Calculated properties

At the DFT (r2SCAN) level, NbS (niobium monosulfide) (space group P-6m2, No. 187) shows a max. phonon frequency of 387 cm-1, a DOS-weighted average phonon frequency ωav of 247 cm-1, a Debye temperature from the first moment of the phonon density of states of 474 K, a largest gap in the vibrational density of states (VDOS) of 49 cm-1, a zero-point energy of 45.9 meV per atom and a specific heat cv at 298 K of 0.351 J g⁻¹ K⁻¹. At the hybrid DFT (HSE06) level, the (001) facet of La6ZnGa5 (space group Immm, No. 71) (7.9 Å thin film) shows a calculated energy gap of 0.00 eV.